Crystal & Symmetry & Functional & Result \\
\hline
Sc$_{4}$Rh$_{2}$AgIn & R-3m & DFT-r2SCAN & elastic constant (C11) 160 GPa; elastic constant (C12) 91.4 GPa; elastic constant (C13) 85.6 GPa; elastic constant (C33) 161 GPa; elastic constant (C44) 26.3 GPa; elastic constant (C14) -4.3 GPa \\
LaCu$_{4}$Ga & Cmmm & DFT-r2SCAN & elastic constant (C44) 42.2 GPa; elastic constant (C55) 60.1 GPa; elastic constant (C66) 33.7 GPa \\
NbTe4 & P4/mcc & r2SCAN+rVV10 & elastic constant (C11) 92.8 GPa; elastic constant (C12) 23.1 GPa; elastic constant (C13) 13.5 GPa; elastic constant (C33) 97.2 GPa; elastic constant (C44) 14.9 GPa; elastic constant (C66) 29.0 GPa \\
Sr$_{3}$Ir$_{2}$Sn$_{4}$ & C2/m & DFT-r2SCAN & elastic constant (C46) 0.1 GPa \\
C$_{10}$H$_{22}$O$_{4}$ & P2$_{1}$/c & r2SCAN+rVV10 & elastic constant (C46) -0.6 GPa \\
Co2MnO6 & P-1 & r2SCAN+U+rVV10 & elastic constant (C11) 363 GPa; elastic constant (C12) 42.0 GPa; elastic constant (C13) 67.0 GPa; elastic constant (C22) 88.2 GPa; elastic constant (C23) 93.5 GPa; elastic constant (C33) 164 GPa \\
Ba$_{2}$SnS$_{3}$F$_{2}$ & Pnma & DFT-r2SCAN & elastic constant (C11) 79.8 GPa; elastic constant (C12) 33.9 GPa; elastic constant (C13) 21.7 GPa; elastic constant (C22) 78.6 GPa; elastic constant (C23) 33.3 GPa; elastic constant (C33) 60.9 GPa \\
strontium pyroarsenate & C2/m & DFT-r2SCAN & elastic constant (C44) 40.0 GPa; elastic constant (C55) 46.7 GPa; elastic constant (C66) 27.3 GPa; elastic constant (C15) -16.9 GPa; elastic constant (C25) 25.6 GPa; elastic constant (C35) 8.4 GPa \\
LiCrW2O8 & C2/c & r2SCAN+U & elastic constant (C11) 205 GPa; elastic constant (C12) 86.4 GPa; elastic constant (C13) 81.8 GPa; elastic constant (C22) 208 GPa; elastic constant (C23) 81.4 GPa; elastic constant (C33) 277 GPa \\
RbZr$_{2}$(AsO$_{4}$)$_{3}$ & R-3c & DFT-r2SCAN & elastic constant (C11) 134 GPa; elastic constant (C12) 70.2 GPa; elastic constant (C13) 88.2 GPa; elastic constant (C33) 157 GPa; elastic constant (C44) 60.6 GPa; elastic constant (C14) -13.4 GPa \\
Ba4Mg3In2 & C2/m & DFT-r2SCAN & elastic constant (C44) 15.6 GPa; elastic constant (C55) 9.5 GPa; elastic constant (C66) 14.5 GPa; elastic constant (C15) 1.7 GPa; elastic constant (C25) -1.5 GPa; elastic constant (C35) 0.9 GPa \\
Nb(AsF$_{6}$)F$_{4}$ & P-1 & r2SCAN+rVV10 & elastic constant (C45) -0.2 GPa; elastic constant (C46) -0.6 GPa; elastic constant (C56) -2.4 GPa \\